Simulation summary

Fe4Ge3As (Pm), (10-1) surface
functional: r2SCAN
surface formation energy: 1.36 J/m²

BaGaBi2 (I4/mmm), (116) surface
functional: r²SCAN+rVV10
surface formation energy: 0.51 J/m²

Ag3SbSe2S2 (#31), (110) slab
functional: r²SCAN+rVV10
surface formation energy: 0.34 J/m²

Sc2Te3 (#71), (011) slab, top layer Te, then Sc, Te and Sc
functional: r²SCAN+rVV10
surface formation energy: 0.41 J/m²

InZnGeAs3 (#122), (106) slab
functional: r²SCAN+rVV10
surface formation energy: 0.79 J/m²

Sn2Ir2Ba (#139), (100) slab, 4.4 Å film
functional: PBEsol
surface formation energy: 0.93 J/m²

Ti2C (Pnma), (100) surface, 5.0 Å film
functional: BEEF-vdW
remark: doubtful: it includes the strain energy of another functional's geometry
surface formation energy: 2.48 J/m²

BeCsCl3 (#160), (11-20) slab
functional: r²SCAN+rVV10
surface formation energy: 0.20 J/m²